We ran r²SCAN+SOC on Pb on the Bi site (3-fold site) in Bi₄As₃ in R3̄m (sublattice concentration 1/16) (remark: doubtful: it includes the strain energy of another functional's geometry) and found that its substitution energy E_sub is -0.3 eV.